Q: What does DFT-r2SCAN give for MgZn2Al2 (1 0 0) in I4/mmm, No. 139 (film thickness 9.7 Å)?
A: The mean distance to the closest neighbouring atom is 2.563 angstrom, the film thickness (nucleus to nucleus) is 7.731 angstrom and the shortest nearest-neighbor distance is 2.372 angstrom.

Task: estimate the DFT (LDA) result for CoPtGe in F-43m, No. 216 (at the lattice parameters of RhPtGe).
Answer: calculated band gap 0.00 eV

Task: estimate the r2SCAN+rVV10 result for R-3m RbSmSe2 (10-14) grown on P4_2/mnm TiO2 (100).
Answer: ideal work of separation (W_sep) 0.695 J m-2, shortest interfacial contact distance 2.33 angstrom and interface dipole potential step ΔV -1.30 eV

Q: What does DFT-r2SCAN give for Y2Pt3In5 in Cmc2_1, No. 36?
A: The density of states at the Fermi energy including spin-orbit interaction is 0.48 per eV per atom.

Task: estimate the DFT-r2SCAN result for La2Rh3As in R-3m, No. 166.
Answer: average La Bader charge 1.32 e, average Rh Bader charge -0.71 e and average As Bader charge -0.51 e

Q: What does r2SCAN+rVV10 give for Ta2NbSe6 in C2/m, No. 12?
A: The C11 is 51.8 GPa, the C12 is 16.7 GPa, the C13 is 43.9 GPa, the C22 is 136 GPa, the C23 is 21.0 GPa and the C33 is 71.7 GPa.

Q: What does r2SCAN+rVV10 give for TaMo2Te6 in C2/m?
A: The size of the Mo NMR quadrupolar coupling CQ is 4.77 MHz and the highest Mo NQR frequency is 1.30 MHz.

Task: estimate the DFT-r2SCAN result for KSbO2 in C2/c, No. 15 (calculated at 300 K).
Answer: cubic force at classical thermal amplitudes (% of harmonic) 18, percentage contribution of four-phonon processes to the scattering of heat-carrying phonons 15 and percentage of lattice thermal conductivity from wave-like tunnelling 9

Q: What does r2SCAN+rVV10 give for CsGdCdS3 in Cmcm, No. 63?
A: The effective mass of holes in the b direction is 1.5 mₑ, the hole effective mass along the a axis is 1.8 mₑ and the m*h,∥c is 3.5 mₑ.

Q: What does r2SCAN+rVV10 give for Al0.57Hf0.15Ti0.15Si0.13O1.715 glass (remark: a learned potential made the glass)?
A: The mass density ρm is 4.234 g cm⁻³, the modulus of elasticity in tension is 129 GPa, the average cation coordination number is 4.91, the avg. bond length is 1.872 angstrom and the ΔEf is -3.26 eV/atom.

Task: estimate the r2SCAN+rVV10 result for orthorhombic SiSe2 in Ibam, No. 72 (calculated at 600 K).
Answer: lattice thermal conductivity 2.4 W m-1 K-1, lattice thermal conductivity without isotope scattering 2.4 W m-1 K-1, lattice contribution to the thermal conductivity with 100 nm grains 2.1 W m-1 K-1, lattice thermal diffusivity αL 1.7 mm²/s, volumetric specific heat at constant volume 1.43 MJ/(m³ K) and heat-capacity-weighted anharmonic linewidth (% of frequency) 4.5

Task: estimate the DFT-r2SCAN result for Na3POS3 in Cmc2_1, No. 36.
Answer: CBM effective mass 0.63 mₑ

Q: What does DFT-r2SCAN give for PdZn5 in Pmmn?
A: The interband contribution to ε2 at 0.5 eV is 47, the interband contribution to ε2 at 0.75 eV is 39, the interband contribution to ε2 at 1 eV is 32, the interband contribution to ε2 at 1.25 eV is 24, the interband contribution to ε2 at 1.5 eV is 21 and the interband contribution to ε2 at 2 eV is 16.

Q: What does LAK give for BaGa2Al2O7 in R32, No. 155 (remark: doubtful: it includes the strain energy of another functional's geometry)?
A: The formation enthalpy is -2.60 eV/atom.

Task: estimate the PET-OMat-S (machine-learned potential) result for Ti5TaAu2 in P-4m2, No. 115 (remark: without LO-TO splitting).
Answer: highest phonon wavenumber at q = 0 (without LO–TO splitting) 318 cm⁻¹

Task: estimate the r2SCAN+U+rVV10 result for InCrCl6 in C2.
Answer: rate of change of the band gap with pressure -10.5 meV/GPa, calculated band gap volume deformation potential 0.19 eV, calculated slope of the minimum direct gap vs. ln(V/V0) 0.54 eV, logarithmic derivative of the magnetic moment with respect to volume 0.05 and inverse volume compressibility 17.7 GPa

Task: estimate the HSE06 with spin–orbit coupling result for p-type conduction in Cd2As3I in C2/c, No. 15.
Answer: Seebeck coefficient S at T = 300 K and doping concentration 1e+18 cm⁻³ 497 uV/K, Seebeck coefficient S at T = 300 K and doping concentration 1e+19 cm⁻³ 303 uV/K, Seebeck coefficient S at T = 300 K and doping concentration 1e+20 cm⁻³ 142 uV/K and Seebeck coefficient S at T = 300 K and doping concentration 1e+21 cm⁻³ 76 uV/K

Task: estimate the DFT-r2SCAN result for Sc3Zr2Fe2 in C2/m.
Answer: Néel temperature 484 K, magnetic ordering temperature in the mean-field approximation 666 K, bandwidth of spin-wave excitations 231 meV and largest spin-wave velocity 62 km/s

Task: estimate the r2SCAN+rVV10 result for (CH3NH3)2KRuBr6 in P-3m1, No. 164.
Answer: density of states effective mass for electrons 3.7 mₑ, effective DOS Nc (T = 300 K) 1.8e+20 per cm³, separation between the lowest conduction band and the next one of the same spin 1.17 eV, ΔE from CBM to opposite-spin CBM 0.94 eV, hole eff. mass 4.6 mₑ and hole density-of-states effective mass 5.2 mₑ

Task: estimate the DFT-r2SCAN result for LaScAl in P4/nmm, No. 129.
Answer: Drude plasma energy ħΩ_p 3.17 eV, √⟨v_F²⟩ 3.72 ×10⁵ m/s, figure of merit ρ0λ 20.4 ×10⁻¹⁶ Ω m², lowest Drude plasma frequency 1.69 eV, ωp,max 3.70 eV and figure of merit ρλ along the optimal transport axis 15.7 ×10⁻¹⁶ Ω m²

Q: What does DFT-r2SCAN give for Sr3Pd4Al4 in Immm, No. 71?
A: The 4d-projected local density of states at the Fermi level per eV per strontium atom is 0.30, the 4d-projected local density of states at the Fermi level per eV per palladium atom is 0.13 and the 3p-projected local density of states at the Fermi level per eV per aluminum atom is 0.52.

Task: estimate the HSE06+BSE result for an isolated sheet of GaAlSeS in P3m1, No. 156 (1-layer).
Answer: Eb (lowest direct exciton) 0.601 eV and E_opt (first bright exciton) 2.634 eV

Task: estimate the DFT-r2SCAN result for Fe2Si in P-62m, No. 189.
Answer: absorption cross section per unit volume of a small sphere in water from 400 to 700 nm 15 μm²/μm³ and absorption cross section per unit volume of a small sphere in water from 700 to 1350 nm 3.6 μm²/μm³

Task: estimate the r2SCAN shifted to the HSE06 gap result for K2Tl(HF2)F4 in P-1, No. 2.
Answer: threshold energy for direct absorption of 1 per micrometer 5.33 eV, calculated offset of the absorption onset above the band gap 0.47 eV, threshold energy for direct absorption of 10 per micrometer 5.67 eV, direct absorption coefficient at 589 nm 0.00 per μm and ideal solar cell efficiency for a 0.5 μm thick absorber with direct absorption only 0.0 %

Task: estimate the DFT-r2SCAN result for NaZnSiO3(OH) in P2_12_12_1, No. 19.
Answer: wavenumber of the most intense Raman band 2815 cm⁻¹, percent area of the most intense Raman band 34, scattering efficiency of the strongest Raman-active phonon 53 ×10⁻⁹ per cm per sr, total Raman efficiency S_tot 160 ×10⁻⁹ per cm per sr and Tr(ε∞)/3 2.61

Task: estimate the DFT-r2SCAN result for Ba2Zn3Ga5 in P-4m2, No. 115.
Answer: spectral extent of optical hyperbolicity 0.00 eV and avg. Im ε_inter for λ from 800 to 2500 nm 33

Task: estimate the MACE-MPA-0 (machine-learned potential) result for Ta4WMo3 in C2/m, No. 12.
Answer: formation enthalpy -0.17 eV/atom

Q: What does DFT-r2SCAN give for CuAlGeSe4 in I-4, No. 82 (calculated at 600 K)?
A: The frequency ω at which the normalized cumulative κL reaches 50% is 39 cm⁻¹ and the frequency ω at which the normalized cumulative κL reaches 90% is 61 cm⁻¹.

Task: estimate the DFT-r2SCAN result for Na2ZnV2O7 in P-42_1m, No. 113.
Answer: rate of change of the band gap with pressure -7.3 meV/GPa, calculated band gap volume deformation potential 0.31 eV, calculated slope of the minimum direct gap vs. ln(V/V0) 0.40 eV and inverse volume compressibility 42.7 GPa

Q: What does r2SCAN+rVV10 give for C10H18Cl3EuN2O5 in P-1, No. 2?
A: The density of states effective mass for electrons is 15 mₑ, the effective DOS Nc (T = 300 K) is 1.5e+21 per cm³, the separation between the lowest conduction band and the next one of the same spin is 0.01 eV, the ΔE from CBM to opposite-spin CBM is 2.95 eV, the hole eff. mass is 7.1 mₑ and the hole density-of-states effective mass is 7.9 mₑ.

Q: What does DFT-r2SCAN give for BaCuScSe3 (1 3 0) in Cmcm, No. 63 (Cu termination above Ba)?
A: The isotropic surface stress f (tensile positive) is 0.8 N/m.

Task: estimate the HSE06+D3(BJ) result for 2H-TaS2 (+3% strain along [11-20], no Poisson relaxation).
Answer: lowest zone-center optical phonon frequency (negative if imaginary) 32.46 cm⁻¹